{"formula": "Cs₂Li₂CeSe₄", "sg": "C2/m", "xc": "HSE06", "calculated lowest direct bandgap [eV]": 1.99, "calculated band gap including spin-orbit coupling [eV]": 1.58, "calculated lowest direct bandgap including spin-orbit interaction [eV]": 1.81}
{"formula": "MgBeSe₂", "sg": "Cm", "xc": "PBEsol", "polarization-averaged long-wavelength refractive index": 2.349}
{"formula": "Ba₂Bi₂O₇", "sg": "Imma", "case": "hole-type charge carriers", "xc": "r2SCAN with spin–orbit coupling", "remark": "The undoped crystal's own electrons and holes change the coefficient by 10 μV/K or more up to 10¹⁸ per cm³ at 600 K and up to 10²⁰ at 900 K, and the second set's often at heavier doping and lower temperature too. Those values, of which some even have their sign reversed, hang on the gap, and on giving electrons and holes the same relaxation time. r2SCAN usually makes a gap too narrow. HSE06 gives these bands a gap of 1.47 eV", "S (300 K, doping 1e+18 cm⁻³) [uV/K]": 686, "S (300 K, doping 1e+19 cm⁻³) [uV/K]": 488, "S (300 K, doping 1e+20 cm⁻³) [uV/K]": 290, "S (300 K, doping 1e+21 cm⁻³) [uV/K]": 95}
{"formula": "LuBiO₃", "sg": "R3c", "case": "(10-10) surface plane", "xc": "r2SCAN", "surface energy σ [J/m²]": 1.00}
{"formula": "RbAuI₆", "sg": "P-1", "xc": "r2SCAN+rVV10", "enthalpy of formation [eV atom⁻¹]": -0.47}
{"formula": "YInSn", "sg": "P3m1", "xc": "r2SCAN", "number of electrons in occupied 5s states per Sn atom": 1.3, "barycentre of the filled part of the Sn 5s band referenced to the Fermi energy [eV]": -8.28, "number of electrons in occupied 5p states per Sn atom": 2.8, "barycentre of the filled part of the Sn 5p band referenced to the Fermi energy [eV]": -3.29}
{"formula": "Ga7AlS8", "sg": "P3m1", "case": "-1% biaxial strain in the (0001) plane", "xc": "HSE06+D3", "mean atomic volume [Å^3/atom]": 21.7}
{"formula": "PbNiV₂O₈", "sg": "C2/m", "case": "element: O", "xc": "r2SCAN+U", "surface oxygen vacancy formation energy [eV]": 0.42}
{"formula": "VFeCoNi", "sg": "Pmmm", "xc": "LDA", "near-Fermi-level density of states (DOS, window half-width ≈ 0.2 eV) [states/eV per atom]": 0.896, "mean Fermi speed [10⁵ m/s]": 2.390, "spin polarization ratio near the Fermi energy [%]": -13.69, "highest spin magnetic moment among all atomic sites [μB]": 1.174, "magnetocrystalline anisotropy energy E_MCA (positive favors an easy axis) [meV/atom]": -0.003, "MAE density (easy axis if positive) [MJ/m³]": -0.051}
{"formula": "CuGaOS", "sg": "P2₁/c", "case": "Si at the Ga position", "xc": "HSE06", "charge-state transition level (+1/0) referenced to the VBM [eV]": 1.31, "charge-state transition level (+1/0) under the CBM [eV]": 0.03}
{"formula": "K₂NaGdF₆", "sg": "Fm-3m", "xc": "r2SCAN", "valence band effective density of states Nv at 300 K [per cm³]": 2.7e+21, "ΔE to next VB (same spin) [eV]": 0.00, "splitting between the highest spin-up and highest spin-down valence states [eV]": 0.97}
{"formula": "Fe₅CoNi₄", "sg": "P4/m", "xc": "MEAM (force field)", "remark": "doubtful: it relaxed to a cell whose proportions differ from the given one's by over 8%", "lowest ω_opt(Γ) (< 0 if imaginary) [cm⁻¹]": 145.7}
{"formula": "BaRuN₃", "sg": "Cmcm", "xc": "r2SCAN", "electronic density of states at the Fermi level N(EF) [per eV per atom]": 0.30}
{"formula": "Ba2GaGeN", "sg": "P21/m", "case": "Ba vacancy, site 2e at 0.19 0.25 0.38, in the growth that favours it most", "xc": "r2SCAN+rVV10 with HSE06 band edges", "midgap formation energy [eV]": 2.72}
{"formula": "La2Ti4O11", "sg": "P63", "xc": "r2SCAN", "mean atomic volume [Å^3/atom]": 11.3}
{"formula": "beta-Zr₂N₂S", "xc": "AMSET without the carriers' screening of phonons (r2SCAN's bands fitted to HSE06's, with spin-orbit coupling)", "fraction of hole scattering due to polar phonons in the pure crystal at 600 K [%]": 100, "AMSET p-type PF_best/PF_worst at 600 K and the optimal doping for the best axis": 1.1, "(S²σ)_max for hole doping along the highest-PF axis (AMSET, T = 600 K) [μW/(cm K²)]": 4.2, "AMSET electrical conductivity at 600 K for a hole concentration of 10¹⁹ cm⁻³ [S/cm]": 48, "μp from AMSET at 600 K and 10¹⁹ holes/cm³ [cm2/V·s]": 30}
{"formula": "Cs5RbI6", "sg": "C2/m", "xc": "r2SCAN+rVV10", "incompressibility [GPa]": 11}
{"formula": "CaP2O6", "sg": "Cc", "xc": "r2SCAN", "mean atoms-in-molecules (AIM) basin volume for Ca [Å^3]": 12.3, "mean atoms-in-molecules (AIM) basin volume for P [Å^3]": 2.8, "mean atoms-in-molecules (AIM) basin volume for O [Å^3]": 16.2}
{"formula": "Rb2AgAs3Se6", "sg": "P21/c", "case": "self-trapped electron", "xc": "r2SCAN+rVV10", "remark": "no self-trapped carrier was found", "self-trapping energy [eV]": 0.00}
{"formula": "Li₂MgSi", "sg": "P-43m", "xc": "r2SCAN", "maximum e33 over all directions [C/m²]": 0.19, "longitudinal piezoelectric d constant maximised over direction [pC/N]": 1.5, "highest shear-mode piezoelectric charge coefficient [pC/N]": 2.6, "magnitude of the hydrostatic piezoelectric coefficient dh [pC/N]": 0.0, "largest longitudinal piezoelectric voltage constant [mV m/N]": 6.4, "highest thickness coupling coefficient k_t² [%]": 0.1}
{"formula": "Ca₈RhSn₂", "sg": "C2/m", "xc": "r2SCAN", "unscreened intraband plasma energy [eV]": 1.77, "lowest principal unscreened plasma frequency [eV]": 1.21, "lowest-energy plasmon [eV]": 10.56, "percentage of solar radiation absorbed by an opaque slab [%]": 51, "daylight transmittance of a 10 nm film [%]": 30, "hyperbolic window width [eV]": 0.01}
{"formula": "rhombohedral yttrium oxyfluoride", "case": "at 300 K", "xc": "r2SCAN", "ω at 50% κph accumulation [cm⁻¹]": 88, "ω at 90% κph accumulation [cm⁻¹]": 227}
{"formula": "Ni₃In", "sg": "I4/mmm", "xc": "AM05", "lowest ω_opt(Γ) (< 0 if imaginary) [cm⁻¹]": 140.7}
{"formula": "low-temperature 2H-barium manganite", "xc": "r2SCAN+U", "net spin moment [μB/atom]": 0.00}
{"formula": "La2NiSiN", "sg": "P21/m", "xc": "r2SCAN", "mean atomic volume [Å^3/atom]": 20.6}
{"formula": "HgMn₅Cl₁₂", "sg": "C2/m", "xc": "r2SCAN+U+rVV10 shifted to the HSE06 gap", "RI (λ = 589 nm, ⊥ ab plane)": 1.85, "b-axis refractive index at 589 nm": 1.91, "na(589 nm)": 1.91}
{"formula": "InOCl (indium oxychloride)", "sg": "Pmmn", "case": "at 600 K", "xc": "r2SCAN+rVV10", "ω at 50% κph accumulation [cm⁻¹]": 47, "ω at 90% κph accumulation [cm⁻¹]": 331}
{"formula": "AcAgP₂Se₆ homobilayer", "xc": "r2SCAN+rVV10", "interlayer normal stiffness [GPa/nm]": 45.4, "shear stiffness [GPa/nm]": 18.7, "vertical separation Δz from the lower layer's top atom to the upper layer's bottom atom [Å]": 3.10}
{"formula": "Pd4InGa3", "sg": "R3", "xc": "r2SCAN", "product of resistivity and electron mean free path along the least favourable axis [×10⁻¹⁶ Ω m²]": 17.0}
{"formula": "Pnnm Pd₂B(101) on an I-42d CuAlS₂(101) substrate", "xc": "r2SCAN+rVV10", "shortest distance across the interface [Å]": 1.99, "dipole-induced potential shift at the interface [eV]": 0.13}
{"formula": "Sc₆P₃As₂Sb", "sg": "C2/m", "case": "neutral missing P atom (site 2 of 2), 36-atom cell", "xc": "r2SCAN", "mean outward displacement of first-shell atoms from the defect site [Å]": 0.110, "maximum host-atom displacement [Å]": 0.150}
{"formula": "praseodymium indate perovskite", "xc": "r2SCAN", "density [g/cc]": 7.28, "energy above the convex hull of competing phases [meV/atom]": -30}